## Mg2HgZnTe4 [Pmm2]
PBEsol results
lowest ω_opt(Γ) (< 0 if imaginary): 25.11 cm-1

## potassium orthovanadate (K₃VO₄) [No. 121], (001) biaxial strain, ε = -2%
PBEsol results
lowest ω_opt(Γ) (< 0 if imaginary): 63.01 cm-1
average ε∞: 2.634
n∞ (orientational average): 1.623
birefringence Δn (ne − no): 0.009

## Ti6CoPt [I4/mmm]
PBEsol results
lowest ω_opt(Γ) (< 0 if imaginary): 95.29 cm-1

## Ag1 La1 Se3 Sr1 [No. 63]
PBEsol results
lowest ω_opt(Γ) (< 0 if imaginary): 37.31 cm-1
average ε∞: 7.524
n∞ (orientational average): 2.743

## C5 Si4 Ta1 [No. 156]
HSE06 results
lowest ω_opt(Γ) (< 0 if imaginary): 65.32 cm-1

## rutile germania, +1.5% shear deformation between [001] and [100]
MACE-MPA-0 (machine-learned potential) results
lowest ω_opt(Γ) (< 0 if imaginary): 159.5 cm-1

## Pt2 Ta1 [No. 71]
PBEsol results
lowest ω_opt(Γ) (< 0 if imaginary): 109.6 cm-1
electron-phonon coupling parameter: 0.404
300 K electron mean free path: 9.143 nm

## Ag1 Cu3 Ni2 [No. 191]
EAM (force field) results
lowest ω_opt(Γ) (< 0 if imaginary): -92.11 cm-1

## γ-titanium aluminide, +1.2% shear deformation between [001] and [110]
LDA results
lowest ω_opt(Γ) (< 0 if imaginary): 271.3 cm-1

## Mg1 Se3 Sn1 Zn1 [No. 156]
PET-OMat-S (machine-learned potential) results
lowest ω_opt(Γ) (< 0 if imaginary): 29.84 cm-1

## K2 Na2 O4 Pb1 [No. 12]
MACE-MPA-0 (machine-learned potential) results
lowest ω_opt(Γ) (< 0 if imaginary): 91.33 cm-1

## Al1 Au1 La1 [No. 12]
MACE-MPA-0 (machine-learned potential) results
lowest ω_opt(Γ) (< 0 if imaginary): 44.78 cm-1

## Pd3 Pt1 [No. 166]
PBEsol results
lowest ω_opt(Γ) (< 0 if imaginary): 60.47 cm-1

## C3 Ta2 V1 [No. 123]
PET-OMat-S (machine-learned potential) results
lowest ω_opt(Γ) (< 0 if imaginary): 79.90 cm-1

## B2 In1 Sb3 [No. 44]
PET-OMat-S (machine-learned potential) results
lowest ω_opt(Γ) (< 0 if imaginary): 55.10 cm-1

## Mo6 Ta1 [No. 166]
PBEsol results
lowest ω_opt(Γ) (< 0 if imaginary): 156.5 cm-1
300 K lattice-scattering resistivity in the basal plane: 6.235 μΩ-cm
phonon-induced electrical resistivity in the c direction at room temperature: 5.615 μΩ-cm
electron-phonon coupling parameter: 0.308
300 K electron mean free path: 14.71 nm

## K2NiF4-type Rb2MgF4 [I4/mmm], +3% uniaxial strain along [100]
r2SCAN results
lowest ω_opt(Γ) (< 0 if imaginary): 81.36 cm-1

## Rb2PtSe2 [Immm]
PBEsol results
lowest ω_opt(Γ) (< 0 if imaginary): 53.84 cm-1

## Cd1 H6 Pt1 [No. 148]
PBEsol results
lowest ω_opt(Γ) (< 0 if imaginary): -30.79 cm-1

## Ag1 Ga2 Na1 Te4 [No. 82], (001) plane strained biaxially by -2.25%, remaining dimensions unchanged
r2SCAN results
lowest ω_opt(Γ) (< 0 if imaginary): 18.54 cm-1

## Ca1 Mg1 O6 Pt2 [No. 146]
MACE-MPA-0+D3(BJ) (machine-learned potential) results
lowest ω_opt(Γ) (< 0 if imaginary): 154.3 cm-1

## Br3 Cu1 Fr4 [No. 65]
r2SCAN results
lowest ω_opt(Γ) (< 0 if imaginary): 17.13 cm-1

## tetragonal tungsten(VI) oxide [No. 129], +1.5% shear deformation between [001] and [110]
PBEsol results
lowest ω_opt(Γ) (< 0 if imaginary): -169.2 cm-1

## cadmium cyanamide (CdCN₂) [No. 166], +3.6% shear deformation between [112̄0] and [11̄00]
HSE06 results
lowest ω_opt(Γ) (< 0 if imaginary): 164.3 cm-1

## zinc oxide (ZnO) [No. 216], under uniaxial strain of +1.2% in the [001] direction
r2SCAN results
lowest ω_opt(Γ) (< 0 if imaginary): 386.0 cm-1

## Ba1 Be1 Ge1 O4 [No. 8], cell parameters taken from BaBeSiO₄
PBEsol results
lowest ω_opt(Γ) (< 0 if imaginary): -43.62 cm-1
average ε∞: 3.293
n∞ (orientational average): 1.815

## zircon-type lutetium orthovanadate, (001) biaxial strain, ε = +1.6%
HSE06 results
lowest ω_opt(Γ) (< 0 if imaginary): 102.0 cm-1

## Cd2Al2Se5 [P-3m1]
r²SCAN+D3(BJ) results
lowest ω_opt(Γ) (< 0 if imaginary): 34.83 cm-1

## chalcopyrite copper indium sulfide
PBEsol results
lowest ω_opt(Γ) (< 0 if imaginary): 72.32 cm-1

## Au2 S1 Sn1 Te2 [No. 156]
HSE06 results
lowest ω_opt(Γ) (< 0 if imaginary): -113.8 cm-1

## Al1 Cu1 [No. 191]
HSE06 results
lowest ω_opt(Γ) (< 0 if imaginary): 64.87 cm-1

## Al3 P1 Sb2 [No. 44], (001) biaxial strain, ε = +3%
PBEsol results
lowest ω_opt(Γ) (< 0 if imaginary): 66.97 cm-1
isotropic average of the lattice thermal conductivity tensor at room temperature: 26.90 W m⁻¹ K⁻¹
mean phonon thermal conductivity κph at room temperature, excluding phonon-isotope scattering: 27.52 W m⁻¹ K⁻¹